Calculated properties

Calculations on Bi substituting for Ru in RuN2 (space group Pnnm) (1 in 8) with WC (remark: doubtful: it includes the strain energy of another functional's geometry) yield a substitution energy E_sub of 3.09 eV. Calculations on a Cl_Br center in Br₆Cs₂TiTl (space group I4/mmm) (1 in 18) with PBEsol yield a substitution energy E_sub of -0.35 eV. Calculations on a P_Te center in Co₂PtTe₄ (space group I4₁/amd) (1 in 16) with r²SCAN yield a substitution energy E_sub of 0.42 eV. With vdW-DF3-opt2, we obtain for a Zr_Ca center (next to 8 In, 3 Pt and 2 Sn) in Ca₂In₃Pt₂Sn (space group Cm) (1 in 8) (remark: doubtful: it includes the strain energy of another functional's geometry) a substitution energy E_sub of 1.12 eV. With HSE06, we obtain for Se substituting for N (site 2 of 2) in Ta2N (space group P-31m) (1 in 9) a substitution energy E_sub of 5.43 eV. With AM05, we obtain for a Sc_Ti center in Cu₄In₂MgTi (space group P4/mmm) (1 in 4) (remark: doubtful: it includes the strain energy of another functional's geometry) a substitution energy E_sub of -0.67 eV. Calculations on Sb substituting for Si in WTi2C2Si (space group P63/mmc) (1 in 8) with PBEsol yield a substitution energy E_sub of 0.69 eV. Calculations on Mo substituting for Si in C40 CrSi2 (space group P6222) (1 in 18) with PET-OMat-S (machine-learned potential) yield a substitution energy E_sub of 1.87 eV. With PBEsol, we obtain for a Cr_Bi center in trirutile-type Bi₂MgO₆ (1 in 8) a substitution energy E_sub of -2.22 eV. With rVV10, we obtain for Cl substituting for Se in W3MoS6Se2 (space group Imm2) (1 in 4) a substitution energy E_sub of 0.68 eV. With optB88-vdW, we obtain for a Bi_Zr center in ordered Zr₀.₅Ti₀.₅Te₂ (space group P2/m) (1 in 4) (remark: doubtful: it includes the strain energy of another functional's geometry) a substitution energy E_sub of 2.77 eV. With r²SCAN, we obtain for a P_S center (next to 2 Cd and 2 Hg) in Cd₂HgS₄Zn (space group P4̄m2) (1 in 16) a substitution energy E_sub of 1.88 eV.